First-principles data

r2SCAN+rVV10 run on GeTe₂ (I4̄2d) finished: germanium electric field gradient (V_zz) = 1.14 ×10²¹ V/m², EFG asymmetry (Ge) = 0.00, magnitude of the Ge quadrupole coupling constant = 5.38 MHz, highest Ge NQR frequency = 0.897 MHz, tellurium electric field gradient (V_zz) = -64.6 ×10²¹ V/m², EFG asymmetry (Te) = 0.45
r2SCAN run on Mg2IrGa (P63/mmc) finished: magnesium electric field gradient (V_zz) = -0.83 ×10²¹ V/m², EFG asymmetry (Mg) = 0.00, magnitude of the Mg quadrupole coupling constant = 3.99 MHz, highest Mg NQR frequency = 1.20 MHz, gallium electric field gradient (V_zz) = 15.9 ×10²¹ V/m², EFG asymmetry (Ga) = 0.00
r2SCAN run on KYTiO₄ (Pbcm) finished: titanium electric field gradient (V_zz) = -1.13 ×10²¹ V/m², EFG asymmetry (Ti) = 0.19, magnitude of the Ti quadrupole coupling constant = 6.74 MHz, highest Ti NQR frequency = 1.44 MHz
r2SCAN+U run on CoP4O12 (C2/c) finished: cobalt electric field gradient (V_zz) = 17.8 ×10²¹ V/m², EFG asymmetry (Co) = 0.22, magnitude of the Co quadrupole coupling constant = 181 MHz, highest Co NQR frequency = 38.5 MHz
r2SCAN run on CoPd₅Se (P4/mmm) finished: cobalt electric field gradient (V_zz) = -1.27 ×10²¹ V/m², EFG asymmetry (Co) = 0.00, magnitude of the Co quadrupole coupling constant = 12.9 MHz, highest Co NQR frequency = 2.76 MHz, selenium electric field gradient (V_zz) = 0.73 ×10²¹ V/m², EFG asymmetry (Se) = 0.00
r2SCAN run on MnFe2 (I41/amd) finished: manganese electric field gradient (V_zz) = -0.83 ×10²¹ V/m², EFG asymmetry (Mn) = 0.44, magnitude of the Mn quadrupole coupling constant = 6.65 MHz, highest Mn NQR frequency = 1.93 MHz
r2SCAN run on V₆GaGe (Pm3̄) finished: vanadium electric field gradient (V_zz) = -1.27 ×10²¹ V/m², EFG asymmetry (V) = 0.23, magnitude of the V quadrupole coupling constant = 1.59 MHz, highest V NQR frequency = 0.339 MHz, gallium electric field gradient (V_zz) = 0.18 ×10²¹ V/m², EFG asymmetry (Ga) = 0.16
r2SCAN run on Y₃MgZn₂ (P4/mmm) finished: magnesium electric field gradient (V_zz) = -0.01 ×10²¹ V/m², zinc electric field gradient (V_zz) = -0.23 ×10²¹ V/m², EFG asymmetry (Zn) = 0.00, magnitude of the Zn quadrupole coupling constant = 0.667 MHz, highest Zn NQR frequency = 0.200 MHz
r2SCAN run on Y₂NbIr₄Si₃ (P4̄m2) finished: yttrium electric field gradient (V_zz) = 3.89 ×10²¹ V/m², EFG asymmetry (Y) = 0.45, niobium electric field gradient (V_zz) = 4.06 ×10²¹ V/m², EFG asymmetry (Nb) = 0.00, magnitude of the Nb quadrupole coupling constant = 31.4 MHz, highest Nb NQR frequency = 5.23 MHz
r2SCAN run on W2MoAl4Ge2 (C2) finished: tungsten electric field gradient (V_zz) = -11.5 ×10²¹ V/m², EFG asymmetry (W) = 0.41, molybdenum electric field gradient (V_zz) = -7.63 ×10²¹ V/m², EFG asymmetry (Mo) = 0.48, magnitude of the Mo quadrupole coupling constant = 4.06 MHz, highest Mo NQR frequency = 1.17 MHz
r2SCAN run on Sc₂GaGe₂ (Immm) finished: scandium electric field gradient (V_zz) = -1.26 ×10²¹ V/m², EFG asymmetry (Sc) = 0.58, magnitude of the Sc quadrupole coupling constant = 6.71 MHz, highest Sc NQR frequency = 1.39 MHz, gallium electric field gradient (V_zz) = 6.55 ×10²¹ V/m², EFG asymmetry (Ga) = 0.99
r2SCAN run on SrIr2Sb2 (P21/m) finished: strontium electric field gradient (V_zz) = -2.39 ×10²¹ V/m², EFG asymmetry (Sr) = 0.98, magnitude of the Sr quadrupole coupling constant = 17.6 MHz, highest Sr NQR frequency = 2.70 MHz
r2SCAN+rVV10 run on C₁₉H₁₆BrP (P2₁) finished: phosphorus electric field gradient (V_zz) = -11.6 ×10²¹ V/m², EFG asymmetry (P) = 0.05, bromine electric field gradient (V_zz) = 74.2 ×10²¹ V/m², EFG asymmetry (Br) = 0.13, magnitude of the Br quadrupole coupling constant = 554 MHz, highest Br NQR frequency = 278 MHz
r2SCAN run on HfRh₄Ga₃ (P4/mmm) finished: hafnium electric field gradient (V_zz) = -3.50 ×10²¹ V/m², EFG asymmetry (Hf) = 0.00, magnitude of the Hf quadrupole coupling constant = 285 MHz, highest Hf NQR frequency = 61.1 MHz, rhodium electric field gradient (V_zz) = -2.24 ×10²¹ V/m², EFG asymmetry (Rh) = 0.28
r2SCAN run on Cu₃Au₂Al₂ (C2/m) finished: aluminum electric field gradient (V_zz) = -1.02 ×10²¹ V/m², EFG asymmetry (Al) = 0.82, magnitude of the Al quadrupole coupling constant = 3.61 MHz, highest Al NQR frequency = 0.984 MHz
r2SCAN run on Hf3Ni4Ge4 (Immm) finished: nickel electric field gradient (V_zz) = 0.98 ×10²¹ V/m², EFG asymmetry (Ni) = 0.56, magnitude of the Ni quadrupole coupling constant = 3.82 MHz, highest Ni NQR frequency = 2.01 MHz